Simulation summary

TiRu2 in Cmmm, No. 65 | PET-OMat-S (machine-learned potential) | cell volume: 174.2 Å³ | number of atoms in the cell: 12
MgTiPdIn in P4mm, No. 99 | HSEsol | volume of the conventional unit cell (Z = 1): 70.90 Å³
Gd3SbO7 in Cmcm, No. 63 | r2SCAN | unit cell volume (Z = 4): 603.2 Å³
In3AlGa2N6 in P31m, No. 157 | PET-OMat-S (machine-learned potential) | unit-cell volume: 164.2 Å³ | number of formula units Z: 1 | volume per atom: 13.69 Å³
YCr2Si2C in P4/mmm | r2SCAN | cell volume: 83.34 Å³ | number of formula units Z: 1
PtS2Cl8 in P2_1/c, No. 14 | r²SCAN+rVV10 | unit cell volume: 533.9 Å³ | number of formula units Z: 2
Mo2ReP3 in P-62m, No. 189 | r2SCAN | unit cell volume: 85.56 Å³ | number of formula units Z: 1 | volume per atom: 14.26 Å³
ordered GaAs0.2Sb0.8 in I-4m2, No. 119 | MACE-MPA-0 (machine-learned potential) | unit cell volume (20 atoms): 571.5 Å³
MgCdSnGeO6 in R3, No. 146 | PBEsol | unit cell volume (hexagonal axes): 329.2 Å³ | number of atoms in the cell: 30
Ca3Au in Pnma, No. 62 | r2SCAN | cell volume V (Z = 4): 527.0 Å³
MgRh2In in Fm-3m | CHGNet 0.3.0 (machine-learned potential) | unit cell volume: 258.1 Å³ | number of atoms in the cell: 16
ordered FeSe0.5S0.5 in P4mm, No. 99 | r²SCAN+rVV10 | unit cell volume (4 atoms): 78.60 Å³
C14H15BrN2O in P-1, No. 2 | r²SCAN+rVV10 | unit cell volume (Z = 2): 611.2 Å³ | volume per atom: 9.260 Å³
RuNbO4 in Cmmm, No. 65 | r²SCAN+rVV10 | volume of the conventional unit cell (Z = 2): 133.9 Å³ | volume per atom: 11.16 Å³
WPt in Pmma | PET-OMAD-S (machine-learned potential) | unit cell volume (Z = 2): 60.21 Å³
MgMnZn in P4/nmm, No. 129 | PET-OMat-S (machine-learned potential) (remark: doubtful: it relaxed to a cell whose proportions differ from the given one's by over 8%) | unit cell volume (Z = 2): 96.05 Å³
Cu3FeSb2 in P4mm, No. 99 | PBE | unit cell volume (6 atoms): 99.05 Å³
PtSeTe in P3m1 | PET-MAD-S 1.6 (machine-learned potential) (remark: doubtful: it relaxed to a cell whose proportions differ from the given one's by over 8%) | unit cell volume (3 atoms): 72.39 Å³ | volume per atom: 24.13 Å³
LaPdAuSn in P-3m1 | r2SCAN | unit cell volume (8 atoms): 185.4 Å³
AlGa2Se3 in P-1, No. 2 | HSE06+D3(BJ) | cell volume (12 atoms): 284.8 Å³ | volume per atom: 23.73 Å³
LiTiCl3 in F222, No. 22 | r²SCAN+U+rVV10 | unit-cell volume (80 atoms): 1700 Å³
MgHfN2 in P3m1 | vdW-DF-C09 | volume of the conventional unit cell (4 atoms): 49.87 Å³
LuNiAs in P63/mmc | PBEsol | cell volume (Z = 2): 100.6 Å³ | volume per atom: 16.76 Å³
Cs3Ga13As10 in Pm-3, No. 200 | r²SCAN+rVV10 | cell volume: 1257 Å³ | number of atoms in the cell: 52
L12 Fe3Pt in Pm-3m | MACE-MPA-0 (machine-learned potential) | unit cell volume (Z = 1): 52.34 Å³
NaCaAlSi2O7 in P2_1, No. 4 | r2SCAN | cell volume: 293.5 Å³ | number of atoms in the cell: 24 | volume per atom: 12.23 Å³
LaSiO in R-3m, No. 166 | PBEsol | unit cell volume (hexagonal axes): 353.6 Å³ | number of formula units Z: 6
Sr2TeCl2 in P-3m1, No. 164 | WC | cell volume V: 155.1 Å³ | number of atoms in the cell: 5 | volume per atom: 31.02 Å³
BaB2S4 in R-3c, No. 167 | r²SCAN+rVV10 | unit cell volume (hexagonal axes): 3024 Å³ | number of formula units Z: 18
Mn2GeTaSe6 in C2/m, No. 12 | r²SCAN+rVV10 | unit cell volume: 3656 Å³ | number of atoms in the cell: 160
Rb3CuTiS4 in C2, No. 5 | LDA | unit-cell volume: 506.5 Å³ | number of atoms in the cell: 18
wurtzite GaAs in P6_3mc, No. 186 | LDA | unit cell volume: 89.26 Å³ | number of formula units Z: 2 | volume per atom: 22.31 Å³